{"compound": "Cu2WS4", "space_group": "P-42m", "method": "r²SCAN+rVV10", "electron density of states mass [m_e]": 1.7, "effective density of conduction states at 300 K [per cm³]": 5.7e+19, "distance to the next conduction band [eV]": 0.51, "hole mass [m_e]": 1.2, "hole density of states mass [m_e]": 2.2, "effective density of valence states at 300 K [per cm³]": 8e+19}
{"compound": "Co2Fe3Ti(PO4)6", "space_group": "R3", "method": "r²SCAN+U", "electron density of states mass [m_e]": 7.8, "effective density of conduction states at 300 K [per cm³]": 5.4e+20, "distance to the next conduction band of its spin [eV]": 1.02, "distance to the conduction bottom of the other spin [eV]": 2.57, "hole mass [m_e]": 9.1, "hole density of states mass [m_e]": 6.8}
{"compound": "Li2ZrI6 (lithium zirconium iodide)", "space_group": "R-3, No. 148", "method": "r²SCAN+rVV10", "electron density of states mass [m_e]": 5.3, "effective density of conduction states at 300 K [per cm³]": 3e+20, "distance to the next conduction band [eV]": 0.08, "hole mass [m_e]": 1.1, "hole density of states mass [m_e]": 1.7, "effective density of valence states at 300 K [per cm³]": 5.4e+19}
{"compound": "C7H5Cl2NO", "space_group": "Cc", "method": "r²SCAN+rVV10", "electron density of states mass [m_e]": 6.2, "effective density of conduction states at 300 K [per cm³]": 3.8e+20, "distance to the next conduction band [eV]": 0.00, "hole mass [m_e]": 6.4, "hole density of states mass [m_e]": 6.0, "effective density of valence states at 300 K [per cm³]": 3.7e+20}
{"compound": "TlTaCl6 (thallium tantalum chloride)", "space_group": "C2/c, No. 15", "method": "r²SCAN+rVV10", "electron density of states mass [m_e]": 1.8, "effective density of conduction states at 300 K [per cm³]": 5.8e+19, "distance to the next conduction band [eV]": 0.14, "hole mass [m_e]": 6.4, "hole density of states mass [m_e]": 14, "effective density of valence states at 300 K [per cm³]": 1.3e+21}
{"compound": "BaPr2ZnO5", "space_group": "I4/mcm", "method": "DFT (r2SCAN)", "electron density of states mass [m_e]": 0.85, "effective density of conduction states at 300 K [per cm³]": 2e+19, "distance to the next conduction band [eV]": 0.91, "hole mass [m_e]": 1.5, "hole density of states mass [m_e]": 2.5, "effective density of valence states at 300 K [per cm³]": 1e+20}
{"compound": "monoclinic vaterite (CaCO3)", "space_group": "C2/c, No. 15", "method": "DFT (r2SCAN)", "electron density of states mass [m_e]": 3.7, "effective density of conduction states at 300 K [per cm³]": 1.8e+20, "distance to the next conduction band [eV]": 0.00, "hole mass [m_e]": 14, "hole density of states mass [m_e]": 16, "effective density of valence states at 300 K [per cm³]": 1.5e+21}
{"compound": "NaICl3", "space_group": "C2/m, No. 12", "method": "r²SCAN+rVV10", "electron density of states mass [m_e]": 3.3, "effective density of conduction states at 300 K [per cm³]": 1.5e+20, "distance to the next conduction band [eV]": 1.30, "hole mass [m_e]": 7.6, "hole density of states mass [m_e]": 11, "effective density of valence states at 300 K [per cm³]": 9.6e+20}
{"compound": "Sr2ZrVO6 (strontium zirconium vanadium oxide)", "space_group": "P21/c, No. 14", "method": "r²SCAN+U", "electron density of states mass [m_e]": 1.6, "effective density of conduction states at 300 K [per cm³]": 5e+19, "distance to the next conduction band of its spin [eV]": 0.00, "distance to the conduction bottom of the other spin [eV]": 0.62, "hole mass [m_e]": 6.0, "hole density of states mass [m_e]": 8.5}
{"compound": "Ba3WO6 (barium tungsten oxide)", "space_group": "P-1, No. 2", "method": "DFT (r2SCAN)", "electron density of states mass [m_e]": 1.4, "effective density of conduction states at 300 K [per cm³]": 4.2e+19, "distance to the next conduction band [eV]": 0.12, "hole mass [m_e]": 4.5, "hole density of states mass [m_e]": 7.6, "effective density of valence states at 300 K [per cm³]": 5.2e+20}
{"compound": "C13H12Cl2N4OS", "space_group": "P-1, No. 2", "method": "r²SCAN+rVV10", "electron density of states mass [m_e]": 6.1, "effective density of conduction states at 300 K [per cm³]": 3.8e+20, "distance to the next conduction band [eV]": 0.01, "hole mass [m_e]": 14, "hole density of states mass [m_e]": 10, "effective density of valence states at 300 K [per cm³]": 8.3e+20}
{"compound": "β-AlK3F6", "method": "DFT (r2SCAN)", "electron density of states mass [m_e]": 0.56, "effective density of conduction states at 300 K [per cm³]": 1.1e+19, "distance to the next conduction band [eV]": 1.66, "hole density of states mass [m_e]": 35, "effective density of valence states at 300 K [per cm³]": 5.1e+21, "distance to the next valence band [eV]": 0.00}
{"compound": "MoKSbO6", "space_group": "Ima2, No. 46", "method": "DFT (r2SCAN)", "electron density of states mass [m_e]": 9.7, "effective density of conduction states at 300 K [per cm³]": 7.6e+20, "distance to the next conduction band [eV]": 0.18, "hole mass [m_e]": 2.6, "hole density of states mass [m_e]": 3.7, "effective density of valence states at 300 K [per cm³]": 1.8e+20}
{"compound": "CsCO2N6", "space_group": "P21/c, No. 14", "method": "DFT (r2SCAN)", "electron density of states mass [m_e]": 19, "effective density of conduction states at 300 K [per cm³]": 2e+21, "distance to the next conduction band [eV]": 0.00, "hole mass [m_e]": 5.9, "hole density of states mass [m_e]": 7.8, "effective density of valence states at 300 K [per cm³]": 5.4e+20}
{"compound": "claudetite (As2O3)", "space_group": "P21/c", "method": "r²SCAN+rVV10", "electron density of states mass [m_e]": 3.0, "effective density of conduction states at 300 K [per cm³]": 1.3e+20, "distance to the next conduction band [eV]": 0.15, "hole mass [m_e]": 2.5, "hole density of states mass [m_e]": 2.3, "effective density of valence states at 300 K [per cm³]": 9e+19}
{"compound": "Co3SnO8 (cobalt tin oxide)", "space_group": "P63mc, No. 186", "method": "r²SCAN+U", "electron density of states mass [m_e]": 11, "effective density of conduction states at 300 K [per cm³]": 9.3e+20, "distance to the next conduction band of its spin [eV]": 0.00, "distance to the conduction bottom of the other spin [eV]": 0.12, "hole mass [m_e]": 7.0, "hole density of states mass [m_e]": 8.9}
{"compound": "Rb2As3 (rubidium arsenide)", "space_group": "Fmmm, No. 69", "method": "r²SCAN+rVV10", "electron density of states mass [m_e]": 1.3, "effective density of conduction states at 300 K [per cm³]": 3.6e+19, "distance to the next conduction band [eV]": 0.13, "hole mass [m_e]": 0.64, "hole density of states mass [m_e]": 0.67, "effective density of valence states at 300 K [per cm³]": 1.4e+19}
{"compound": "Na3Sr3AlP4 (sodium strontium aluminum phosphide)", "space_group": "P63mc, No. 186", "method": "r²SCAN+rVV10", "electron density of states mass [m_e]": 0.35, "effective density of conduction states at 300 K [per cm³]": 5.1e+18, "distance to the next conduction band [eV]": 0.60, "hole mass [m_e]": 0.83, "hole density of states mass [m_e]": 0.94, "effective density of valence states at 300 K [per cm³]": 2.3e+19}
{"compound": "NiInCr4Se8 (nickel indium chromium selenide)", "space_group": "F-43m, No. 216", "method": "DFT (r2SCAN)", "electron density of states mass [m_e]": 0.87, "effective density of conduction states at 300 K [per cm³]": 2e+19, "distance to the next conduction band of its spin [eV]": 0.22, "hole mass [m_e]": 1.8, "hole density of states mass [m_e]": 2.9, "effective density of valence states at 300 K [per cm³]": 1.2e+20}
{"compound": "K3MnBr5 (potassium manganese bromide)", "space_group": "I4/mcm, No. 140", "method": "r²SCAN+U+rVV10", "electron density of states mass [m_e]": 1.1, "effective density of conduction states at 300 K [per cm³]": 2.8e+19, "distance to the next conduction band of its spin [eV]": 0.07, "hole mass [m_e]": 4.0, "hole density of states mass [m_e]": 2.9, "effective density of valence states at 300 K [per cm³]": 1.3e+20}
{"compound": "Mg2CrV3O8 (magnesium chromium vanadium oxide)", "space_group": "R-3, No. 148", "method": "r²SCAN+U", "electron density of states mass [m_e]": 13, "effective density of conduction states at 300 K [per cm³]": 1.1e+21, "distance to the next conduction band of its spin [eV]": 0.00, "distance to the conduction bottom of the other spin [eV]": 0.72, "hole mass [m_e]": 7.2, "hole density of states mass [m_e]": 8.5}
{"compound": "BaZr4(AsO4)6", "space_group": "R-3", "method": "DFT (r2SCAN)", "electron density of states mass [m_e]": 7.2, "effective density of conduction states at 300 K [per cm³]": 4.9e+20, "distance to the next conduction band [eV]": 0.01, "hole mass [m_e]": 27, "hole density of states mass [m_e]": 22, "effective density of valence states at 300 K [per cm³]": 2.6e+21}
{"compound": "Ba8PN3Br4", "space_group": "R-3m", "method": "r²SCAN+rVV10", "electron density of states mass [m_e]": 1.3, "effective density of conduction states at 300 K [per cm³]": 3.6e+19, "distance to the next conduction band [eV]": 0.00, "hole mass [m_e]": 3.7, "hole density of states mass [m_e]": 5.1, "effective density of valence states at 300 K [per cm³]": 2.9e+20}
{"compound": "RbPuGe2Br8", "space_group": "P-1", "method": "r²SCAN+rVV10", "electron density of states mass [m_e]": 11, "effective density of conduction states at 300 K [per cm³]": 8.8e+20, "distance to the next conduction band of its spin [eV]": 0.01, "distance to the conduction bottom of the other spin [eV]": 1.47, "hole density of states mass [m_e]": 17, "effective density of valence states at 300 K [per cm³]": 1.7e+21}
{"compound": "CrVO3", "space_group": "P-1", "method": "r²SCAN+U", "electron density of states mass [m_e]": 7.8, "effective density of conduction states at 300 K [per cm³]": 5.5e+20, "distance to the next conduction band of its spin [eV]": 0.16, "hole mass [m_e]": 13, "hole density of states mass [m_e]": 10, "effective density of valence states at 300 K [per cm³]": 8e+20}